GFN1-xTB (tight binding) predicts that SiGe (I-4m2) has a cell volume V of 71.56 Å³ and a number of formula units Z of 2. r²SCAN gives cubic Y4NiGa12 (Im-3m) a volume of the unit cell (Z = 2) of 619.8 Å³. r²SCAN predicts that cubic LiPdIn2 (Fm-3m) has a volume of the unit cell of 281.3 Å³ and a number of formula units Z of 4. HSE predicts that monoclinic dimercury sulfate (Hg2SO4) (P2/c) has a unit cell volume of 248.2 Å³ and a number of atoms in the cell of 14. PET-OMat-S (machine-learned potential) predicts that orthorhombic ordered Ti0.25Zr0.75Ni (Pmmm) has a unit cell volume of 126.4 Å³ and a number of atoms in the cell of 8. r2SCAN+SOC gives AuBi (Fm-3m) a cell volume of 204.1 Å³ and a number of atoms in the cell of 8. GGA-PBEsol predicts that tetragonal YNbSi (P4/nmm) has a cell volume of 121.0 Å³ and a number of formula units Z of 2. GGA-PBEsol gives tetragonal BaCdPt (P4/nmm) a unit cell volume of 157.9 Å³ and a number of atoms in the cell of 6. r²SCAN gives orthorhombic Y2InSn3 (Cmmm) a unit cell volume of 310.6 Å³, a number of atoms in the cell of 12 and a volume per atom of 25.88 Å³. HSE predicts that monoclinic NiCu4Ag2In2 (C2/m) has a volume of the conventional unit cell of 271.7 Å³ and a number of atoms in the cell of 18. r2SCAN+rVV10 predicts that tetragonal Hf4MnPd3 (P4/mmm) has a volume of the conventional unit cell (Z = 1) of 137.7 Å³ and a volume per atom of 17.22 Å³. DFT-LDA gives hexagonal Hf9Re3PtSi (P6_3/mmc) a volume of the unit cell of 518.0 Å³ and a number of formula units Z of 2. r²SCAN gives rhombohedral Cs2Ge2O3 (R-3m) a cell volume V (hexagonal axes) of 500.2 Å³ and a number of atoms in the cell of 21. N12 gives trigonal TiCrSe2 (P-31m) (remark: doubtful) a volume of the unit cell (12 atoms) of 185.3 Å³ and a volume per atom of 15.44 Å³. MS1 predicts that orthorhombic GaInNAs (Pmn2_1) has a volume of the unit cell (8 atoms) of 151.9 Å³. SevenNet-0 (machine-learned potential) gives monoclinic Nb4P4Se3S (C2) a volume of the conventional unit cell of 429.0 Å³, a number of formula units Z of 2 and a volume per atom of 17.87 Å³. revPBE predicts that orthorhombic GeHfO4 (Cmmm) has a unit cell volume (12 atoms) of 139.7 Å³. GGA-PBEsol gives orthorhombic RbAg3F6 (Cmmm) a cell volume V of 335.7 Å³ and a number of formula units Z of 2. optB88-vdW gives monoclinic InSnTe3 (P2_1/m) a cell volume of 323.5 Å³ and a number of formula units Z of 2. r²SCAN predicts that Ba2Ag2Te3 (R-3m) has a cell volume (hexagonal axes) of 733.7 Å³ and a number of atoms in the cell of 21. revTPSS predicts that MgPb3Se2Te2 (Cmmm) has a unit cell volume of 475.1 Å³, a number of atoms in the cell of 16 and a volume per atom of 29.69 Å³. r²SCAN gives EuMgSb (I4/mmm) a unit cell volume of 333.6 Å³, a number of formula units Z of 4 and a volume per atom of 27.80 Å³. r²SCAN gives tetragonal Ce2Fe2O3S2 (I4/mmm) (remark: doubtful) a unit cell volume (Z = 2) of 275.2 Å³. r²SCAN predicts that CoNiB2 (Amm2) has a volume of the unit cell (Z = 2) of 62.40 Å³. r²SCAN gives orthorhombic CoPb (Immm) a unit-cell volume of 838.0 Å³ and a number of atoms in the cell of 40. LAK gives elemental silicon-I a unit cell volume of 162.9 Å³, a number of atoms in the cell of 8 and a volume per atom of 20.37 Å³. r2SCAN+rVV10 gives MgCdSi2P4 (Pc) a volume of the unit cell of 334.9 Å³ and a number of atoms in the cell of 16. HSE06+D3 predicts that hexagonal InGaO3 (P6_3/mmc) has a unit cell volume of 112.6 Å³, a number of atoms in the cell of 10 and a volume per atom of 11.26 Å³. GGA-PBEsol predicts that tetragonal LaEr2Tl (P4/mmm) has a unit cell volume (4 atoms) of 121.0 Å³. GGA-PBE gives monoclinic LiYbW2O8 (P2/c) a cell volume of 299.3 Å³ and a number of atoms in the cell of 24. PET-OMat-S (machine-learned potential) predicts that rhombohedral CrMn3O6 (R3) has a unit cell volume (hexagonal axes, Z = 3) of 320.7 Å³. r2SCAN+rVV10 predicts that monoclinic Ge2WSe7 (P2) has a unit cell volume (40 atoms) of 1104 Å³.